First-principles data

When tetragonal MoO2F in P4/mmm is calculated with r2SCAN+U, the magnetic moment per formula unit is 0.00 μB.
We ran DFT (r2SCAN) on tetragonal K2MgCl4 in I4/mmm and found that its net magnetisation per formula unit is 0.00 Bohr magnetons.
We ran DFT (r2SCAN) on monoclinic PdAuSb4 in P2_1/c and found that its magnetic moment is 0.00 μB per formula unit.
When OsZn in R-3m is calculated with DFT (r2SCAN), the magnetic moment is 0.00 μB per formula unit.
When trigonal KAgFe2Br8 in P-3 is calculated with r2SCAN+U+rVV10, the magnetic moment is 0.00 μB per formula unit.
When tetragonal TiHg in P4/mmm is calculated with DFT (r2SCAN) (remark: other calculations of this phase find no net moment), the net magnetic moment is 1.11 μB per formula unit.
We ran HISS on hexagonal ErV2 in P6/mmm (remark: another spin order may be lower) and found that its magnetic moment is 3.00 μB per formula unit.
We ran DFT (r2SCAN) on monoclinic CaCuFeF7 in C2/c and found that its net magnetisation per formula unit is 0.00 Bohr magnetons.